DFT results

SrNb5O8 (P4/m)
functional: r²SCAN
Sr 4d PDOS at E_F (states/eV/Sr atom): 0.022
Nb 4d PDOS at E_F (states/eV/Nb atom): 0.28
O 2p PDOS at E_F (states/eV/O atom): 0.034